* Ni13Fe3 (space group P-6m2), j: 0.1, double counting: fixed, bands: r2scan, kelvin: 600, wavelength: 5000: r2SCAN+DMFT at 600 K with J = 0.1 eV and a fixed double counting, paramagnetic, from the conductivity under 0.5 eV DMFT plasma frequency from the optical conductivity below 0.5 eV 5.66 eV
* MoMg2N3 (space group Cmcm), double counting: following, bands: r2scan, kelvin: 600, wavelength: 633: r2SCAN+DMFT at 600 K with no U on the anions, paramagnetic, from the conductivity under 0.5 eV DMFT plasma frequency from the optical conductivity below 0.5 eV 2.55 eV